r2SCAN predicts that ThCr2Si2-type Ir2LuSi2 has a total magnetic moment of 0.00 μB per formula unit.

r2SCAN predicts that BeCuAgGeS4 (#82) has a total magnetic moment of 0.00 μB per formula unit.

vdW-DF-C09 predicts that FeBaGeO6 (#149) (remark: another spin order may be lower) has a total magnetic moment of 2.01 μB per formula unit.

r2SCAN gives Sn2Zr5C3 (#166) a total magnetic moment of 0.00 μB per formula unit.

PBE+U gives Mn3AgF10 (#70) (remark: another spin order may be lower) a total magnetic moment of 12.00 μB per formula unit.

r2SCAN predicts that Ga9Ru3Ho2 (#63) (remark: 4f moments left out) has a total magnetic moment of 0.00 μB per formula unit.

r²SCAN+U predicts that MnNiTl2Cl6 (#123) has a total magnetic moment of 0.00 μB per formula unit.

PBEsol gives Al4Ta2C5 (#166) a total magnetic moment of 0.00 μB per formula unit.